r2SCAN, harmonic, at constant volume gives BiInS2 [R-3m] a lattice specific heat at 298 K in the harmonic approximation (r2SCAN) of 96.8 J/(mol K).
PET-OMat, harmonic, at constant volume, on a structure that the potential relaxed and DFT didn't predicts that CuFeHf2O6 [P21/c] has a constant-volume heat capacity C_V at 298 K (MLIP, harmonic approximation) of 195 J/(mol K).
DFT-r2SCAN predicts that CrMn2GeN [P-4m2] has a distance to the convex hull of 80 meV atom⁻¹, an atomization energy per atom of 4.10 eV/atom, a DOS(E_F) of 0.32 per eV per atom, a bare Sommerfeld coefficient of 3.75 mJ/(mol K²) and a calculated density of 6.46 g/cm³.
DFT-r2SCAN predicts that SrPd2Ag3 [P6/mmm] has a distance to the convex hull of 8 meV atom⁻¹, an atomization energy per atom of 3.44 eV/atom, a DOS(E_F) of 0.29 per eV per atom, a bare Sommerfeld coefficient of 4.08 mJ/(mol K²) and a calculated density of 8.56 g/cm³.
PBEsol+DMFT predicts that Sc2TiCu3 [Cmmm] (on the lattice of Sc2TiPd3) has an electronic specific heat coefficient of 25.128 mJ/(mol K²).
PBEsol+DMFT gives TiW5AlCu [Pmm2] an electronic specific heat coefficient of 18.576 mJ/(mol K²).
DFT-r2SCAN predicts that CaGaSi [P63/mmc] has a distance to the convex hull of 0.0 meV atom⁻¹, an atomization energy per atom of 3.73 eV/atom, a DOS(E_F) of 0.39 per eV per atom, a bare Sommerfeld coefficient of 2.79 mJ/(mol K²) and a calculated density of 3.55 g/cm³. Experimentally, CaGaSi (phase not stated) has a Sommerfeld coefficient of 3.9 mJ/(mol K²).
DFT-r2SCAN predicts that Ba2LaF6 [Immm] has a constant-volume heat capacity at 50 K of 55.8 J/(mol K), a constant-volume heat capacity at 100 K of 131.4 J/(mol K), a constant-volume heat capacity at 200 K of 190.8 J/(mol K), a constant-volume heat capacity at 298 K of 207.9 J/(mol K), a constant-volume heat capacity at 600 K of 220.5 J/(mol K) and a constant-volume heat capacity at 1000 K of 223.2 J/(mol K).
DFT-r2SCAN predicts that Sc2RuPt3Si4 [P-4m2] has a distance to the convex hull of 42 meV atom⁻¹, an atomization energy per atom of 6.03 eV/atom, a DOS(E_F) of 0.32 per eV per atom, a bare Sommerfeld coefficient of 7.6 mJ/(mol K²), a calculated density of 9.19 g/cm³ and a spin-orbit-corrected formation energy per atom of -1.019 eV/atom.
DFT-PBEsol gives MoRh [P4/mmm] a lowest zone-center optical phonon frequency (negative if imaginary) of 154.0 cm-1, an average linear thermal expansion coefficient at 300 K of 7.121 ppm/K, an in-plane (⊥ c) coefficient of linear thermal expansion at 300 K of 6.213 ppm/K, a linear expansion coefficient α_∥c at 300 K of 8.936 ppm/K, a mode-averaged Grüneisen parameter at T = 300 K of 2.293 and a constant-pressure heat capacity (Cp) at 300 K of 48.50 J/(mol K).
DFT-r2SCAN predicts that LaCo4Ga6 [P-6m2] has a distance to the convex hull of 146 meV atom⁻¹, an atomization energy per atom of 3.84 eV/atom, a DOS(E_F) of 0.61 per eV per atom, a bare Sommerfeld coefficient of 15.8 mJ/(mol K²) and a calculated density of 7.84 g/cm³.
r2SCAN+rVV10 gives Bi2Se3 (dibismuth triselenide) [P-3m1] a phonon entropy at 50 K of 42.5 J/(mol K), a phonon entropy at 100 K of 101.5 J/(mol K), a phonon entropy at 200 K of 179.0 J/(mol K), a phonon entropy at 298 K of 227.0 J/(mol K), a phonon entropy at 600 K of 313.0 J/(mol K) and a phonon entropy at 1000 K of 376.5 J/(mol K). In experiments on Bi2Se3 (R-3m), the standard entropy is 57.3 cal/(mol K) (298 K).
r2SCAN+U gives NiPdGaF6 [C2/c] a constant-volume heat capacity at 50 K of 41.4 J/(mol K), a constant-volume heat capacity at 100 K of 92.7 J/(mol K), a constant-volume heat capacity at 200 K of 160.2 J/(mol K), a constant-volume heat capacity at 298 K of 189.0 J/(mol K), a constant-volume heat capacity at 600 K of 214.2 J/(mol K) and a constant-volume heat capacity at 1000 K of 220.5 J/(mol K).
r2SCAN+U predicts that Dy2NiMnO6 [P21/c] has a phonon entropy at 50 K of 12 J/(mol K), a phonon entropy at 100 K of 45 J/(mol K), a phonon entropy at 200 K of 122 J/(mol K), a phonon entropy at 298 K of 191 J/(mol K), a phonon entropy at 600 K of 342 J/(mol K) and a phonon entropy at 1000 K of 463 J/(mol K).
r2SCAN+rVV10 predicts that SnSbTe4 [C2/m] has a distance to the convex hull of 59 meV atom⁻¹, an atomization energy per atom of 2.81 eV/atom, a DOS(E_F) of 0.51 per eV per atom, a bare Sommerfeld coefficient of 7.20 mJ/(mol K²), a calculated density of 6.66 g/cm³ and a spin-orbit-corrected formation energy per atom of -0.093 eV/atom.
DFT-r2SCAN predicts that SrGa2Sn4 [Cmmm] has a distance to the convex hull of 161 meV atom⁻¹, an atomization energy per atom of 3.07 eV/atom, a DOS(E_F) of 0.39 per eV per atom, a bare Sommerfeld coefficient of 6.44 mJ/(mol K²), a calculated density of 6.06 g/cm³ and a spin-orbit-corrected formation energy per atom of -0.138 eV/atom.